Computed values

r2SCAN run on Y4AuO7 (space group C2/m) finished: small-sphere absorption in water over the 400–700 nm range = 1.6 μm²/μm³, small-sphere absorption in water over the 700–1350 nm range = 12 μm²/μm³
r2SCAN run on Sr3Ta2O7 (space group I4/mmm) finished: perceptual lightness L* = 61, color coordinate a* = 44, CIE b* = 66, C* (CIELAB color) = 79
r2SCAN run on TiPt2Zn2 (space group Cmmm) finished: Ti 3d contribution to N(E_F) in states per eV per Ti atom = 1.12, Pt 5d contribution to N(E_F) in states per eV per Pt atom = 0.18, Zn 3d contribution to N(E_F) in states per eV per Zn atom = 0.006
r2SCAN run on Ba2RhO4 (space group I4/mmm) finished: Ba 5p orbital occupancy per atom = 5.9, Ba 5p-band center vs. E_F (occupied states) = -11.44 eV, Rh 4d orbital occupancy per atom = 7.0, Rh 4d-band center vs. E_F (occupied states) = -3.55 eV, O 2p orbital occupancy per atom = 5.1, O 2p-band center vs. E_F (occupied states) = -2.86 eV
r2SCAN run on Nb4Rh5Ir (space group P-1) finished: R(450 nm) = 60 %, R(550 nm) = 60 %, R(633 nm) = 61 %, R(650 nm) = 61 %
HSE06 run on ordered Ga0.75Al0.25P (space group P-43m), iron incorporated on the gallium sublattice (Fe(Ga)) finished: zero-phonon line for electron capture in charge state 0 = 1.53 eV, Franck–Condon relaxation energy on electron trapping by the 0 charge state = 0.12 eV, emission maximum assuming radiative electron capture by a center of charge 0 = 1.41 eV, PL FWHM (300 K, electron capture, initial charge 0) = 0.18 eV
r²SCAN+U run on Mg2VF6 (space group P42/mnm) finished: modulus of rigidity (G) = 46 GPa, elastic modulus (E) = 120 GPa
MACE-MPA-0 (machine-learned potential) run on Ti2FeIr2CuGa2 (space group P-4m2) finished: E_f = -0.57 eV per atom
r2SCAN run on CaMg3 (space group Cmcm) finished: small-sphere absorption in water over the 400–700 nm range = 23 μm²/μm³, small-sphere absorption in water over the 700–1350 nm range = 2.3 μm²/μm³
HSE06 run on Sb2Si3O9 (space group P63/m) finished: calculated E_g (1L) = 6.21 eV
r²SCAN+rVV10 run on C16H11AgN4O3 (space group P-1) finished: VB1–VB2 splitting = 0.27 eV
r2SCAN run on Cu3Ti4O12 (space group Im-3) finished: volume scaling exponent of the magnetic moment = 0.38, B = 230 GPa
HSE06 run on ErSCl (space group Pmmn), electrons finished: Seebeck coefficient S at T = 900 K and doping concentration 1e+18 cm⁻³ = -758 uV/K, Seebeck coefficient S at T = 900 K and doping concentration 1e+19 cm⁻³ = -560 uV/K, Seebeck coefficient S at T = 900 K and doping concentration 1e+20 cm⁻³ = -363 uV/K, Seebeck coefficient S at T = 900 K and doping concentration 1e+21 cm⁻³ = -178 uV/K
r2SCAN run on Co2RhSe6 (space group C2/m) finished: nearest-neighbour bond length d(Co–Se) = 2.32 Å, nearest-neighbour bond length d(Rh–Se) = 2.48 Å
r²SCAN+rVV10 run on YAl3S6 (space group P-31m) finished: E_f = -1.48 eV per atom
r²SCAN+rVV10 run on Ba3Sc2O5Br2 (space group I4/mmm) finished: hole effective mass in the ab plane = 1.6 m_e